{"compound": "In2ZrSc", "space_group": "P4/mmm", "method": "r2SCAN meta-GGA", "unscreened plasma frequency [eV]": 4.26, "rms electron group velocity at EF [×10⁵ m/s]": 5.19, "bulk resistivity × electron mean free path [×10⁻¹⁶ Ω m²]": 14.8, "minimum unscreened plasma frequency [eV]": 3.51, "ωp,max [eV]": 4.59, "ρ × λ (best axis) [×10⁻¹⁶ Ω m²]": 13.0}
{"compound": "Pt2TiSe4Te2", "space_group": "P-3m1", "system": "-2% strain applied along the [11-20] axis", "method": "r2SCAN+D3(BJ)", "remark": "without LO-TO splitting", "highest-frequency Γ mode without LO–TO splitting [1/cm]": 284}
{"compound": "Co2Fe4Li5As6", "space_group": "Cmm2", "system": "double counting: fixed, bands: r2scan, kelvin: 600", "method": "r2SCAN+DMFT at 600 K with a fixed double counting", "percentage of magnetic-ion-derived states at the poorer edge of the DMFT gap Eg, reported as 0 if Eg is zero or set by a wide band [%]": 0.00}
{"compound": "WTaSc2C4", "space_group": "P2/m", "method": "r2SCAN meta-GGA", "DOS at EF with SOC [per eV per atom]": 0.24, "cohesive energy with SOC [eV per atom]": 7.35}